At the r²SCAN level, CaTi2O5 (Pmmn) shows a stiffness matrix element C11 of 207 GPa, a stiffness matrix element C12 of 87.3 GPa, a stiffness matrix element C13 of 57.0 GPa, a stiffness matrix element C22 of 163 GPa, a stiffness matrix element C23 of 24.9 GPa and a stiffness matrix element C33 of 69.9 GPa.
According to r²SCAN, tetragonal Zr2Ni9Sn (P4/mmm) has a stiffness matrix element C11 of 281 GPa, a stiffness matrix element C12 of 136 GPa, a stiffness matrix element C13 of 143 GPa, a stiffness matrix element C33 of 274 GPa, a stiffness matrix element C44 of 111 GPa and a stiffness matrix element C66 of 107 GPa.
At the r2SCAN+rVV10 level, rhombohedral ordered LaSb0.5P0.5 (R-3m) shows a stiffness matrix element C11 of 113 GPa, a stiffness matrix element C12 of 35.9 GPa, a stiffness matrix element C13 of 48.6 GPa, a stiffness matrix element C33 of 105 GPa, a stiffness matrix element C44 of 54.6 GPa and a stiffness matrix element C14 of 17.8 GPa.
According to r²SCAN, monoclinic Na2AgF4 (P21/c) has a stiffness matrix element C46 of 2.7 GPa.
At the r²SCAN level, tetragonal Ba2MgPd4Ga3 (P-4m2) shows a stiffness matrix element C11 of 103 GPa, a stiffness matrix element C12 of 46.9 GPa, a stiffness matrix element C13 of 60.3 GPa, a stiffness matrix element C33 of 88.2 GPa, a stiffness matrix element C44 of 26.2 GPa and a stiffness matrix element C66 of 11.2 GPa.
At the r²SCAN level, tetragonal RhPd2Cu (P4/mmm) shows a stiffness matrix element C11 of 311 GPa, a stiffness matrix element C12 of 112 GPa, a stiffness matrix element C13 of 165 GPa, a stiffness matrix element C33 of 240 GPa, a stiffness matrix element C44 of 113 GPa and a stiffness matrix element C66 of 64.7 GPa.
At the r²SCAN level, hexagonal MnAu5 (P-62m) shows a stiffness matrix element C11 of 183 GPa, a stiffness matrix element C12 of 134 GPa, a stiffness matrix element C13 of 112 GPa, a stiffness matrix element C33 of 192 GPa and a stiffness matrix element C44 of 24.2 GPa.
At the r²SCAN level, tetragonal AgBi(SeO4)2 (I-4) (remark: elastically unstable) shows a stiffness matrix element C11 of 133 GPa, a stiffness matrix element C12 of 107 GPa, a stiffness matrix element C13 of 70.8 GPa, a stiffness matrix element C33 of 128 GPa, a stiffness matrix element C44 of 26.0 GPa and a stiffness matrix element C66 of 38.6 GPa.